Computed values

formula	symmetry	case	method	result
Nb2W2S7Te	P3m1	Sb substituting for W (site 2 of 2), 1 in 6	MS0	N(E) within ~0.4 eV of E$_{F}$ 0.485 states/eV per atom
Cu$_{2}$Mn$_{3}$O$_{8}$	C2/m	-	r²SCAN+U	rms vibrational amplitude of O in the a direction at 298 K 0.073 angstrom; rms vibrational amplitude of O in the b direction at 298 K 0.066 angstrom; √⟨u_c²⟩ of O at 298 K 0.071 angstrom
Ti$_{3}$Co$_{4}$Cu	R$\bar{3}$m	(0001) slab	r2SCAN meta-GGA	electron work function 4.61 eV
HfCrCo	Amm2	-	r2SCAN meta-GGA	Hf 5d electron count per atom (filled states) 3.1; occupied Hf 5d band center relative to the Fermi level -2.20 eV; Cr 3d electron count per atom (filled states) 5.2; occupied Cr 3d band center relative to the Fermi level -1.88 eV; Co 3d electron count per atom (filled states) 7.7; occupied Co 3d band center relative to the Fermi level -2.49 eV